Calculated properties

MACE-MPA-0 (machine-learned potential) gives CaSn2Sb (P4/mmm) a unit-cell volume of 110.7 Å³, a number of atoms in the cell of 4 and a volume per atom of 27.67 Å³.
PW91 gives γ′-Ni4N a unit-cell volume (5 atoms) of 51.97 Å³ and a volume per atom of 10.39 Å³.